r²SCAN gives ZnI2O6 (P2_1) a maximum thickness-shear-mode (TSM) coupling coefficient k² of 27.6 %, a largest effective transverse piezoelectric coefficient of a clamped film of 0.35 C/m2 and a maximum piezoelectric energy-harvesting figure of merit (FOM) of 1.3 GPa.
r2SCAN+U and HSE06 gives Sr3CaNi2W2O12 (P1) a maximum thickness-shear-mode (TSM) coupling coefficient k² of 0.3 %, a largest effective transverse piezoelectric coefficient of a clamped film of 0.32 C/m2 and a maximum piezoelectric energy-harvesting figure of merit (FOM) of 0.65 GPa.
r2SCAN+U and HSE06 gives SrLaCrO4 (strontium lanthanum chromium oxide) (I4mm) a maximum thickness-shear-mode (TSM) coupling coefficient k² of 0.9 %, a largest effective transverse piezoelectric coefficient of a clamped film of 0.58 C/m2 and a maximum piezoelectric energy-harvesting figure of merit (FOM) of 1.8 GPa.
r2SCAN and HSE06 gives RuOF3 (P2_12_12_1) a maximum thickness-shear-mode (TSM) coupling coefficient k² of 0.6 %, a largest effective transverse piezoelectric coefficient of a clamped film of 0.23 C/m2 and a maximum piezoelectric energy-harvesting figure of merit (FOM) of 0.4 GPa.
r2SCAN+rVV10 and r2SCAN gives WMoTeSe3 (P-6m2) a maximum thickness-shear-mode (TSM) coupling coefficient k² of 0.2 %, a largest effective transverse piezoelectric coefficient of a clamped film of 0.16 C/m2 and a maximum piezoelectric energy-harvesting figure of merit (FOM) of 0.17 GPa.